Calculated properties

1. Ba3BeTe2S3 (P63/mcm): r2SCAN+rVV10 unit cell volume (18 atoms) 538.2 Å³
2. C4Si3Ta (P3m1): GFN1-xTB (tight binding) unit cell volume (16 atoms) 190.8 Å³
3. AlAs4Ga2In (P3m1): r2SCAN cell volume 193.3 Å³, number of formula units Z 1
4. Ga2Se3 (Cmc2_1): vdW-DF3-opt1 unit cell volume 463.0 Å³, number of atoms in the cell 20